Formula	Symmetry	Functional	Result
MgRh2In	P4/mmm, tetragonal	r2SCAN	E_hull 12 meV per atom; cohesive energy Ec 4.34 eV/atom; DOS at EF 0.34 per eV per atom; unenhanced Sommerfeld coefficient γ 3.20 mJ/(mol K²); ρ 9.18 g/cm3
MoNiSi	P2_1/m, monoclinic	r2SCAN	E_hull 59 meV per atom; cohesive energy Ec 5.44 eV/atom; DOS at EF 0.73 per eV per atom; unenhanced Sommerfeld coefficient γ 5.16 mJ/(mol K²); ρ 8.04 g/cm3
ZrTi2Ga	P4/mmm	r2SCAN	E_hull 75 meV per atom; cohesive energy Ec 4.80 eV/atom; DOS at EF 0.57 per eV per atom; unenhanced Sommerfeld coefficient γ 5.40 mJ/(mol K²); ρ 5.95 g/cm3
MnCoP6	C2/m, monoclinic	r2SCAN	E_hull 63 meV per atom; cohesive energy Ec 3.92 eV/atom; DOS at EF 0.30 per eV per atom; unenhanced Sommerfeld coefficient γ 5.76 mJ/(mol K²); ρ 4.15 g/cm3
Mg4Pd2Ga3	C2/m, monoclinic	r2SCAN	E_hull 21 meV per atom; cohesive energy Ec 3.06 eV/atom; DOS at EF 0.26 per eV per atom; unenhanced Sommerfeld coefficient γ 5.58 mJ/(mol K²); ρ 5.38 g/cm3
Ca2MnRuO6	P2_1/m, monoclinic	r2SCAN+U	E_hull 7 meV per atom; DOS at EF 0.07 per eV per atom; unenhanced Sommerfeld coefficient γ 1.6 mJ/(mol K²); ρ 4.91 g/cm3
Ti5Cu	Cmmm, orthorhombic	r2SCAN	E_hull 82 meV per atom; cohesive energy Ec 4.53 eV/atom; DOS at EF 0.76 per eV per atom; unenhanced Sommerfeld coefficient γ 10.74 mJ/(mol K²); ρ 5.13 g/cm3
Sn2AsTe	R-3m, rhombohedral	r2SCAN+rVV10	E_hull 36 meV per atom; cohesive energy Ec 3.28 eV/atom; DOS at EF 0.54 per eV per atom; unenhanced Sommerfeld coefficient γ 5.12 mJ/(mol K²); ρ 6.74 g/cm3; SOC-corrected formation energy -0.145 eV/atom
BaAcMnS4	Cmcm	r2SCAN	E_hull 22 meV per atom; cohesive energy Ec 4.89 eV/atom; DOS at EF 0.13 per eV per atom; unenhanced Sommerfeld coefficient γ 2.24 mJ/(mol K²); ρ 5.31 g/cm3; SOC-corrected formation energy -1.942 eV/atom
K2CuU3S8	R3m	r2SCAN+rVV10	E_hull 115 meV per atom; cohesive energy Ec 4.96 eV/atom; DOS at EF 0.13 per eV per atom; unenhanced Sommerfeld coefficient γ 4.3 mJ/(mol K²); ρ 4.43 g/cm3; SOC-corrected formation energy -1.496 eV/atom
Zr6NiTe2	P-62m, hexagonal	r2SCAN	E_hull 0.0 meV per atom; cohesive energy Ec 5.47 eV/atom; DOS at EF 0.50 per eV per atom; unenhanced Sommerfeld coefficient γ 10.62 mJ/(mol K²); ρ 7.47 g/cm3; SOC-corrected formation energy -0.653 eV/atom
NbCo	R-3m, rhombohedral	r2SCAN	E_hull 53 meV per atom; cohesive energy Ec 5.65 eV/atom; DOS at EF 0.88 per eV per atom; unenhanced Sommerfeld coefficient γ 4.16 mJ/(mol K²); ρ 8.94 g/cm3
La3MgN	Pmmm, orthorhombic	r2SCAN+rVV10	E_hull 64 meV per atom; cohesive energy Ec 4.53 eV/atom; DOS at EF 0.98 per eV per atom; unenhanced Sommerfeld coefficient γ 11.55 mJ/(mol K²); ρ 5.45 g/cm3
MnFe3Co4	P4/mmm, tetragonal	r2SCAN	E_hull 0.0 meV per atom; cohesive energy Ec 4.75 eV/atom; DOS at EF 0.17 per eV per atom; unenhanced Sommerfeld coefficient γ 3.20 mJ/(mol K²); ρ 8.27 g/cm3
Tl3YSn2Se6	C2/m, monoclinic	r2SCAN+rVV10	E_hull 40 meV per atom; cohesive energy Ec 3.70 eV/atom; DOS at EF 0.50 per eV per atom; unenhanced Sommerfeld coefficient γ 14.3 mJ/(mol K²); ρ 7.01 g/cm3; SOC-corrected formation energy -0.781 eV/atom
KNp2Se6	Immm	r2SCAN+rVV10	E_hull 0.0 meV per atom; cohesive energy Ec 4.40 eV/atom; DOS at EF 0.40 per eV per atom; unenhanced Sommerfeld coefficient γ 8.46 mJ/(mol K²); ρ 6.54 g/cm3; SOC-corrected formation energy -1.373 eV/atom
CaAu3Sb2	Immm, orthorhombic	r2SCAN	E_hull 75 meV per atom; cohesive energy Ec 3.31 eV/atom; DOS at EF 0.28 per eV per atom; unenhanced Sommerfeld coefficient γ 3.90 mJ/(mol K²); ρ 10.52 g/cm3; SOC-corrected formation energy -0.397 eV/atom
CoAlSi	F-43m, cubic	r2SCAN	E_hull 106 meV per atom; cohesive energy Ec 4.65 eV/atom; DOS at EF 0.62 per eV per atom; unenhanced Sommerfeld coefficient γ 4.41 mJ/(mol K²); ρ 4.67 g/cm3
K4Ce3ThSe8	R-3m, rhombohedral	r2SCAN+rVV10	E_hull 16 meV per atom; cohesive energy Ec 4.76 eV/atom; DOS at EF 0.69 per eV per atom; unenhanced Sommerfeld coefficient γ 26.1 mJ/(mol K²); ρ 4.84 g/cm3; SOC-corrected formation energy -1.962 eV/atom
ZrNi4Sb	F-43m	r2SCAN	E_hull 84 meV per atom; cohesive energy Ec 4.80 eV/atom; DOS at EF 0.18 per eV per atom; unenhanced Sommerfeld coefficient γ 2.58 mJ/(mol K²); ρ 9.12 g/cm3; SOC-corrected formation energy -0.324 eV/atom
CrZr3Te8	R-3m, rhombohedral	r2SCAN+rVV10	E_hull 43 meV per atom; cohesive energy Ec 4.33 eV/atom; DOS at EF 0.26 per eV per atom; unenhanced Sommerfeld coefficient γ 7.2 mJ/(mol K²); ρ 6.06 g/cm3; SOC-corrected formation energy -0.852 eV/atom
Y2RhPt3Al4	P-4m2, tetragonal	r2SCAN	E_hull 33 meV per atom; cohesive energy Ec 5.69 eV/atom; DOS at EF 0.64 per eV per atom; unenhanced Sommerfeld coefficient γ 15.1 mJ/(mol K²); ρ 8.95 g/cm3; SOC-corrected formation energy -1.177 eV/atom
Nb3Fe8Ni	R3m, rhombohedral	r2SCAN	E_hull 75 meV per atom; cohesive energy Ec 5.09 eV/atom; DOS at EF 0.96 per eV per atom; unenhanced Sommerfeld coefficient γ 27.1 mJ/(mol K²); ρ 8.30 g/cm3
La2IrAg	P2_1/m, monoclinic	r2SCAN	E_hull 0.0 meV per atom; cohesive energy Ec 5.08 eV/atom; DOS at EF 0.66 per eV per atom; unenhanced Sommerfeld coefficient γ 6.20 mJ/(mol K²); ρ 8.91 g/cm3; SOC-corrected formation energy -0.600 eV/atom
CaMnRuO6	P312, trigonal	r2SCAN+U	E_hull 35 meV per atom; DOS at EF 0.50 per eV per atom; unenhanced Sommerfeld coefficient γ 10.53 mJ/(mol K²); ρ 4.45 g/cm3
V2Rh3Ir3	Pmmm, orthorhombic	r2SCAN	E_hull 8 meV per atom; cohesive energy Ec 6.36 eV/atom; DOS at EF 0.46 per eV per atom; unenhanced Sommerfeld coefficient γ 8.64 mJ/(mol K²); ρ 15.04 g/cm3; SOC-corrected formation energy -0.482 eV/atom
AuInSn	F-43m, cubic	r2SCAN	E_hull 14 meV per atom; cohesive energy Ec 3.22 eV/atom; DOS at EF 0.31 per eV per atom; unenhanced Sommerfeld coefficient γ 2.19 mJ/(mol K²); ρ 9.77 g/cm3; SOC-corrected formation energy -0.205 eV/atom
Rb2Pu3Se6	C2/m, monoclinic	r2SCAN+rVV10	E_hull 18 meV per atom; cohesive energy Ec 4.39 eV/atom; DOS at EF 0.51 per eV per atom; unenhanced Sommerfeld coefficient γ 13.1 mJ/(mol K²); ρ 6.16 g/cm3; SOC-corrected formation energy -1.747 eV/atom
Co2Ta9Se6	P-62m, hexagonal	r2SCAN	E_hull 16 meV per atom; cohesive energy Ec 6.24 eV/atom; DOS at EF 0.42 per eV per atom; unenhanced Sommerfeld coefficient γ 16.8 mJ/(mol K²); ρ 11.4 g/cm3; SOC-corrected formation energy -0.586 eV/atom
CaPd3	I4/mmm, tetragonal	r2SCAN	E_hull 64 meV per atom; cohesive energy Ec 4.10 eV/atom; DOS at EF 0.65 per eV per atom; unenhanced Sommerfeld coefficient γ 6.12 mJ/(mol K²); ρ 8.71 g/cm3
Y6RuIn3	P21/m	r2SCAN	E_hull 73 meV per atom; cohesive energy Ec 4.28 eV/atom; DOS at EF 0.52 per eV per atom; unenhanced Sommerfeld coefficient γ 12.2 mJ/(mol K²); ρ 6.16 g/cm3
Ti2FeRu	P4/mmm, tetragonal	r2SCAN	E_hull 12 meV per atom; cohesive energy Ec 5.60 eV/atom; DOS at EF 0.29 per eV per atom; unenhanced Sommerfeld coefficient γ 2.72 mJ/(mol K²); ρ 7.63 g/cm3